Computed values

Compound	Symmetry	Method	Result
Ti$_{2}$RhNa$_{3}$S$_{6}$	#12	r²SCAN	NN Rh–S separation 2.40 Å; NN Ti–S separation 2.43 Å; NN Na–S separation 2.76 Å
C$_{10}$H$_{10}$Cl$_{3}$MnN$_{2}$O	#2	r2SCAN+rVV10	NN H–O separation 0.97 Å; NN H–C separation 1.08 Å; NN N–C separation 1.34 Å; NN N–Mn separation 2.06 Å; NN H–Cl separation 2.13 Å; NN Mn–Cl separation 2.22 Å
Sn$_{3}$Pt$_{2}$Ba$_{3}$	#63	r²SCAN	NN Pt–Sn separation 2.73 Å; NN Ba–Sn separation 3.39 Å; NN Ba–Pt separation 3.45 Å
GaNi$_{15}$Si$_{4}$	#123	r²SCAN	NN Ni–Si separation 2.42 Å; shortest Ni–Ni bond length 2.44 Å; NN Ni–Ga separation 2.46 Å
henmilite Ca2Cu[B(OH)4]2(OH)4	P-1	r²SCAN	NN H–O separation 0.96 Å; NN B–O separation 1.46 Å; NN Cu–O separation 1.94 Å; NN Ca–O separation 2.38 Å
CdHg$_{2}$La	#225	r²SCAN	NN Hg–Cd separation 3.20 Å; NN La–Hg separation 3.20 Å
VNiSe$_{2}$	#11	r²SCAN	NN Ni–Se separation 2.35 Å; NN V–Se separation 2.50 Å
Zn$_{8}$Ag$_{2}$Ir	#71	r²SCAN	NN Ir–Zn separation 2.55 Å; shortest Zn–Zn bond length 2.59 Å; NN Ag–Zn separation 2.63 Å
Mg2Zn3Al	R-3m	r²SCAN	NN Zn–Al separation 2.60 Å; NN Mg–Zn separation 3.04 Å
Ca6AsP2I3	C2/m	r2SCAN+rVV10	NN Ca–P separation 2.85 Å; NN Ca–As separation 2.89 Å; NN Ca–I separation 3.34 Å
C$_{11}$H$_{9}$N$_{5}$OS	#2	r2SCAN+rVV10	NN C–S separation 1.64 Å
TaLiSeS	#186	r²SCAN	NN Ta–S separation 2.51 Å; NN Li–S separation 2.54 Å; NN Ta–Se separation 2.60 Å
Sr2Ca4Bi3O2	I4/mmm	r2SCAN+rVV10	NN Ca–O separation 2.41 Å; NN Sr–O separation 2.47 Å; NN Ca–Bi separation 3.25 Å
Al$_{9}$Co$_{2}$La	#141	r²SCAN	NN Co–Al separation 2.51 Å; shortest Al–Al bond length 2.59 Å; NN La–Al separation 3.30 Å
Na2LiVCl6	R3	r2SCAN+U	NN V–Cl separation 2.39 Å; NN Li–Cl separation 2.49 Å; NN Na–Cl separation 2.74 Å
ordered Hf$_{0.25}$Zr$_{0.75}$As	#156	r²SCAN	NN Hf–As separation 2.65 Å; NN Zr–As separation 2.67 Å
Zr$_{5}$Sb$_{3}$Se	#193	r²SCAN	NN Zr–Se separation 2.73 Å; NN Zr–Sb separation 2.93 Å
Ag5Au3S4	P1	r²SCAN	NN Au–S separation 2.32 Å; NN Ag–S separation 2.52 Å
Ga$_{5}$Cu$_{5}$Ca$_{2}$	#47	r²SCAN	NN Cu–Ga separation 2.48 Å; shortest Ga–Ga bond length 2.65 Å; NN Ca–Ga separation 2.93 Å
La5Cu2Al	I4/mcm	r²SCAN	shortest Cu–Cu bond length 2.86 Å; NN La–Cu separation 3.05 Å; NN La–Al separation 3.32 Å
SrCaAu4	Immm	r²SCAN	shortest Au–Au bond length 2.73 Å; NN Ca–Au separation 3.16 Å; NN Sr–Au separation 3.30 Å
Ga$_{2}$Au$_{4}$Ag$_{3}$	#12	r²SCAN	NN Au–Ga separation 2.56 Å; shortest Ag–Ag bond length 2.81 Å
TiGeO$_{4}$	#119	r²SCAN	NN Ge–O separation 1.89 Å; NN Ti–O separation 1.92 Å
zirconium oxide phosphate	#64	r²SCAN	NN P–O separation 1.51 Å; NN Zr–O separation 1.94 Å